First-principles data

At the r²SCAN+rVV10 level, C15 Ir2Nd shows a volume of the conventional unit cell of 442.3 Å³ and a number of formula units Z of 8.
According to r²SCAN, PtAg (P63/mmc) has a volume of the conventional unit cell of 64.16 Å³ and a number of atoms in the cell of 4.
According to PET-OMat-S (machine-learned potential), rock-salt indium(III) arsenide (Fm-3m) has a volume of the conventional unit cell of 190.0 Å³, a number of formula units Z of 4 and a volume per atom of 23.75 Å³.
According to HSEsol, Ag4BiIn4Te16Zn7 (I-4) has a volume of the conventional unit cell of 2007 Å³, a number of atoms in the cell of 64 and a volume per atom of 31.36 Å³.
At the GGA-PBEsol level, AsCa2NZn (P21/m) shows a volume of the conventional unit cell (Z = 2) of 191.9 Å³.
At the r²SCAN+rVV10 level, Mo4O24P5 (Cc) shows a volume of the conventional unit cell (132 atoms) of 1876 Å³.
According to GGA-PBEsol, CN2Ta3 (Amm2) has a volume of the conventional unit cell of 275.7 Å³ and a number of formula units Z of 4.
At the r²SCAN level, caesium lithium tungstate (Cc) shows a volume of the conventional unit cell (28 atoms) of 575.1 Å³.
At the GGA-PBE level, SrCa4As2Te (I4/mcm) shows a volume of the conventional unit cell (Z = 4) of 964.5 Å³.
At the GGA-PBE level, BaBiLi (P63/mmc) shows a volume of the conventional unit cell (Z = 2) of 202.7 Å³ and a volume per atom of 33.79 Å³.
According to SevenNet-l3i5 (machine-learned potential), Ag3Sb (Pmm2) (remark: doubtful: it relaxed to a cell whose proportions differ from the given one's by over 8%) has a volume of the conventional unit cell of 81.33 Å³ and a number of atoms in the cell of 4.
According to PET-MAD-S 1.6 (machine-learned potential), SSb4Se5 (C2/m) has a volume of the conventional unit cell of 576.6 Å³ and a number of formula units Z of 2.
According to HSE06, Al3Ni2Ti (P4/mmm) has a volume of the conventional unit cell of 78.90 Å³ and a number of formula units Z of 1.
According to r²SCAN, K3Mn2O8 (R-3m) has a volume of the conventional unit cell (hexagonal axes, 39 atoms) of 599.4 Å³.
At the LDA level, GaInO3 (R32) shows a volume of the conventional unit cell (hexagonal axes, Z = 6) of 330.6 Å³ and a volume per atom of 11.02 Å³.
At the r²SCAN level, BiCoHf3 (P21/m) shows a volume of the conventional unit cell (Z = 2) of 207.6 Å³.
At the GFN1-xTB (tight binding) level, GaAl2As3 (P3m1) shows a volume of the conventional unit cell (Z = 1) of 134.6 Å³.
According to optB86b-vdW+U, OSn6 (P-31m) has a volume of the conventional unit cell (Z = 1) of 169.8 Å³.
At the GGA-PBE level, elemental silicon-I shows a volume of the conventional unit cell of 163.6 Å³ and a number of atoms in the cell of 8.
According to GGA-PBEsol, AsGaInSb (P3m1) has a volume of the conventional unit cell of 341.0 Å³ and a number of atoms in the cell of 12.
According to r²SCAN+rVV10, H2HgNa2O2 (I4/mmm) has a volume of the conventional unit cell of 207.5 Å³ and a number of atoms in the cell of 14.
According to rev-vdW-DF2, Cl5K2STa (I4mm) has a volume of the conventional unit cell (18 atoms) of 473.7 Å³ and a volume per atom of 26.32 Å³.
At the r²SCAN+rVV10 level, SSiTe2Y4 (P2/m) shows a volume of the conventional unit cell (8 atoms) of 207.7 Å³.
At the PET-OMat-S (machine-learned potential) level, Sn2Si5 (Imma) shows a volume of the conventional unit cell of 665.0 Å³ and a number of atoms in the cell of 28.
According to GGA-PBEsol, titanium(II) sulfide (P-6m2) has a volume of the conventional unit cell of 28.60 Å³ and a number of formula units Z of 1.
At the r²SCAN0 level, lithium hexafluorohafnate (P-31m) shows a volume of the conventional unit cell of 96.12 Å³ and a number of formula units Z of 1.
At the r²SCAN level, AlN6Ta3 (I41/amd) shows a volume of the conventional unit cell (80 atoms) of 975.2 Å³ and a volume per atom of 12.19 Å³.
At the r²SCAN level, Al4AsN3 (P-43m) shows a volume of the conventional unit cell (Z = 1) of 103.9 Å³ and a volume per atom of 12.98 Å³.
According to LDA, Li7Ni (Fm-3m) has a volume of the conventional unit cell (Z = 4) of 471.6 Å³.
At the r²SCAN level, HfPRu (Pnma) shows a volume of the conventional unit cell of 179.0 Å³, a number of formula units Z of 4 and a volume per atom of 14.92 Å³.
At the MACE-MPA-0 (machine-learned potential) level, AlRh2Ti (P4/mmm) shows a volume of the conventional unit cell (Z = 1) of 56.79 Å³ and a volume per atom of 14.20 Å³.
At the r²SCAN level, Fe4Pt5Cu (P4/mmm) shows a volume of the conventional unit cell (Z = 1) of 138.2 Å³.